DFT results

ferroelectric lithium niobate (R3c, No. 161) by LAK -> unit cell volume (hexagonal axes, 30 atoms) 324.6 Å³
Cu2VO3(AsO4) (Cm) by r²SCAN -> unit cell volume (Z = 2) 277.6 Å³
diopside (calcium magnesium metasilicate) by r2SCAN+D3 -> cell volume V 433.6 Å³, number of atoms in the cell 40
Mg5ZnAs4 (P3m1) by r2SCAN+rVV10 -> cell volume V 204.0 Å³, number of formula units Z 1, volume per atom 20.40 Å³
KGaSe2 (potassium gallium selenide) (I-42d, No. 122) by PET-MAD-S 1.6 (machine-learned potential) -> unit cell volume 461.8 Å³, number of formula units Z 4
TaNbCTe (Imm2, No. 44) by PBE -> cell volume 132.7 Å³, number of atoms in the cell 8, volume per atom 16.59 Å³
NbMoSn2 intermetallic (Pmma, No. 51) by r²SCAN -> volume of the conventional unit cell 1990 Å³, number of atoms in the cell 80, volume per atom 24.88 Å³
V3Mo intermetallic (Immm, No. 71) by r²SCAN -> unit-cell volume 110.5 Å³, number of atoms in the cell 8
CaZn7O8 (P3m1) by HSE06 -> unit cell volume (16 atoms) 200.3 Å³
Ge3C5 (P-43m, No. 215) by rSCAN -> unit cell volume 81.47 Å³, number of formula units Z 1
Au2B (gold boride) (Pnnm, No. 58) by r²SCAN -> unit cell volume (6 atoms) 93.03 Å³
LiCaRhSn intermetallic (F-43m, No. 216) by PBEsol -> unit-cell volume (16 atoms) 291.7 Å³
CaCu15ZnGa15Te32 (P1, No. 1) by HSEsol -> conventional cell volume 1738 Å³, number of formula units Z 1
Li2MgBr4 (Cmmm) by PBEsol -> conventional cell volume 320.6 Å³, number of formula units Z 2
Sc2NbVO7 (scandium niobium vanadium oxide) (Cm, No. 8) by HSE06 -> unit-cell volume 297.0 Å³, number of atoms in the cell 22
CsCl-type HfRu by optB88-vdW -> volume of the conventional unit cell 33.90 Å³, number of atoms in the cell 2
Ge2SeS (Pm) by r2SCAN+rVV10 -> unit cell volume 89.48 Å³, number of formula units Z 1
Pd8AgTe2 (palladium silver telluride) (C2/m, No. 12) by r²SCAN -> volume of the conventional unit cell 371.6 Å³, number of atoms in the cell 22
ordered Al0.5Ga0.5N (Pmc21, No. 26) by PET-OMat-S (machine-learned potential) -> cell volume V 89.43 Å³, number of atoms in the cell 8
TaRu (Cmmm) by r²SCAN -> cell volume V 125.8 Å³, number of atoms in the cell 8
ZnPt4S5 (zinc platinum sulfide) (I-4m2, No. 119) by r²SCAN -> conventional cell volume (Z = 2) 377.0 Å³, volume per atom 18.85 Å³
ZrFe3CoP2 (zirconium iron cobalt phosphide) (Amm2, No. 38) by r²SCAN -> unit cell volume 352.8 Å³, number of formula units Z 4
GaAlSb2 (gallium aluminum antimonide) (R3m, No. 160) by PET-OMat-S (machine-learned potential) -> cell volume V (hexagonal axes) 722.8 Å³, number of formula units Z 6, volume per atom 30.12 Å³
ZrCoPtZn intermetallic (F-43m, No. 216) by HSE06 -> unit cell volume 250.9 Å³, number of formula units Z 4
Li3Pt(OH)S2 (Immm) by r²SCAN -> conventional cell volume (Z = 4) 534.4 Å³
LuAlO3 (R3m) by r²SCAN -> cell volume (hexagonal axes) 149.9 Å³, number of atoms in the cell 15, volume per atom 9.995 Å³
Ta3Ru intermetallic (Cmcm, No. 63) by mBEEF -> cell volume V 258.9 Å³, number of atoms in the cell 16
alpha-gadolinium molybdate by HSE06 -> unit cell volume (68 atoms) 955.4 Å³
Hf4CN3 (I4/mmm) by PBEsol -> unit cell volume 185.9 Å³, number of formula units Z 2
Ir2WAl intermetallic (P4/mmm, No. 123) by r²SCAN -> unit cell volume 56.56 Å³, number of formula units Z 1
Pd2CuAg2 intermetallic (C2/c, No. 15) by r²SCAN -> volume of the conventional unit cell 304.4 Å³, number of atoms in the cell 20, volume per atom 15.22 Å³
LiScS2 (lithium scandium sulfide) (P-3m1, No. 164) by PET-OMat-S+D3(BJ) (machine-learned potential) -> volume of the unit cell (4 atoms) 68.42 Å³